Computed values

At the r²SCAN level, Na₈Al₆Si₆O₂₅ (R3) shows a magnetic moment per formula unit of 0.00 μB.
At the PBE+U level, Mn₃NiAs₂O₉ (C2) shows a magnetic moment per formula unit of 0.00 μB.
At the GGA-PBEsol level, Mn₃Co₂Ni₇ (P2/m) (remark: another spin order may be lower) shows a magnetic moment per formula unit of 13.29 μB.
According to r2SCAN+rVV10, CsYMnS3 (Cmcm) has a magnetic moment per formula unit of 0.00 μB.
At the GGA-PBE level, KAg2VS4 (I-42m) shows a magnetic moment per formula unit of 0.00 μB.
According to r²SCAN, K2Li2RhO4 (C2/m) (remark: another spin order may be lower) has a magnetic moment per formula unit of 1.00 μB.
At the r²SCAN level, BaIr₂As₂ (I4/mmm) shows a magnetic moment per formula unit of 0.00 μB.
At the AM05 level, Ti₂FeIr₂CuGa₂ (P-4m2) (remark: other calculations of this phase find no net moment) shows a magnetic moment per formula unit of 0.9 μB.
At the r²SCAN level, Hf₂TiWC₄ (P2/m) shows a magnetic moment per formula unit of 0.00 μB.
At the r²SCAN level, Sr₃HfO₅ (P-4n2) shows a magnetic moment per formula unit of 0.00 μB.
According to rev-vdW-DF2, C15 GdRh₂ has a magnetic moment per formula unit of 6.98 μB.
At the r2SCAN+U level, Pr6Ni4O13 (Amm2) (remark: 4f moments left out) shows a magnetic moment per formula unit of 0.00 μB.